First-principles data

[r2SCAN+rVV10] Cs3Ce2BiTe6 (space group C2/m): DOS effective mass md* of the conduction band = 16 m0, effective density of states in the conduction band at 300 K = 1.6e+21 per cm³, energy offset of the next same-spin conduction band = 0.00 eV, mh* (DOS) = 24 m0, effective DOS Nv (T = 300 K) = 2.9e+21 per cm³, energy offset ΔE to the next same-spin valence band = 0.01 eV
[r2SCAN+rVV10] RbSb (space group P212121): DOS effective mass md* of the conduction band = 0.53 m0, effective density of states in the conduction band at 300 K = 9.7e+18 per cm³, energy difference between the first and second conduction bands = 0.33 eV, mh* = 1.0 m0, mh* (DOS) = 1.6 m0, effective DOS Nv (T = 300 K) = 5.2e+19 per cm³
[r2SCAN+rVV10] potassium barium cerium bromide K₂BaCeBr₈ (space group Pmmm): DOS effective mass md* of the conduction band = 15 m0, effective density of states in the conduction band at 300 K = 1.4e+21 per cm³, energy difference between the first and second conduction bands = 0.00 eV, mh* = 1.2 m0, mh* (DOS) = 1.5 m0, effective DOS Nv (T = 300 K) = 4.5e+19 per cm³
[r2SCAN+rVV10] cesium holmium thulium selenide Cs₂HoTmSe₄ (space group P2/m): DOS effective mass md* of the conduction band = 1.1 m0, effective density of states in the conduction band at 300 K = 2.9e+19 per cm³, energy difference between the first and second conduction bands = 0.00 eV, mh* = 0.71 m0, mh* (DOS) = 1.5 m0, effective DOS Nv (T = 300 K) = 4.5e+19 per cm³
[r2SCAN+U] Ca2BiCrO6 (space group Cmc21): DOS effective mass md* of the conduction band = 6.4 m0, effective density of states in the conduction band at 300 K = 4.1e+20 per cm³, energy offset of the next same-spin conduction band = 0.00 eV, separation between Ec↑ and Ec↓ = 0.90 eV, mh* = 12 m0, mh* (DOS) = 6.2 m0
[DFT (r2SCAN)] Ca3TeO6 (space group P21/c): DOS effective mass md* of the conduction band = 0.60 m0, effective density of states in the conduction band at 300 K = 1.2e+19 per cm³, energy difference between the first and second conduction bands = 0.07 eV, mh* = 4.8 m0, mh* (DOS) = 7.9 m0, effective DOS Nv (T = 300 K) = 5.5e+20 per cm³
[r2SCAN+U] manganese niobium fluoride MnNbF₆ (space group Fm-3m): DOS effective mass md* of the conduction band = 38 m0, effective density of states in the conduction band at 300 K = 5.8e+21 per cm³, energy offset of the next same-spin conduction band = 0.00 eV, mh* = 7.7 m0, mh* (DOS) = 8.5 m0, effective DOS Nv (T = 300 K) = 6.2e+20 per cm³
[r2SCAN+U] BaLaMnO4 (space group Pnma): DOS effective mass md* of the conduction band = 17 m0, effective density of states in the conduction band at 300 K = 1.8e+21 per cm³, energy offset of the next same-spin conduction band = 0.00 eV, mh* = 8.1 m0, mh* (DOS) = 9.4 m0, effective DOS Nv (T = 300 K) = 7.2e+20 per cm³
[DFT (r2SCAN)] scandium zirconium oxide Sc₄Zr₃O₁₂ (space group P-1): DOS effective mass md* of the conduction band = 5.9 m0, effective density of states in the conduction band at 300 K = 3.6e+20 per cm³, energy difference between the first and second conduction bands = 0.00 eV, mh* = 4.7 m0, mh* (DOS) = 9.6 m0, effective DOS Nv (T = 300 K) = 7.4e+20 per cm³
[r2SCAN+rVV10] C₁₈H₂₀CoN₄O₆ (space group P-1): DOS effective mass md* of the conduction band = 12 m0, effective density of states in the conduction band at 300 K = 9.8e+20 per cm³, energy offset of the next same-spin conduction band = 0.87 eV, separation between Ec↑ and Ec↓ = 0.86 eV, mh* (DOS) = 12 m0, effective DOS Nv (T = 300 K) = 1e+21 per cm³
[DFT (r2SCAN)] silver palladium fluoride Ag₂PdF₅ (space group Immm): DOS effective mass md* of the conduction band = 13 m0, effective density of states in the conduction band at 300 K = 1.2e+21 per cm³, energy offset of the next same-spin conduction band = 0.30 eV, mh* = 0.50 m0, mh* (DOS) = 4.7 m0, effective DOS Nv (T = 300 K) = 2.5e+20 per cm³
[DFT (r2SCAN)] PaCsGeO₅ (space group C2/c): DOS effective mass md* of the conduction band = 32 m0, effective density of states in the conduction band at 300 K = 4.5e+21 per cm³, energy difference between the first and second conduction bands = 0.00 eV, mh* = 2.3 m0, mh* (DOS) = 4.3 m0, effective DOS Nv (T = 300 K) = 2.2e+20 per cm³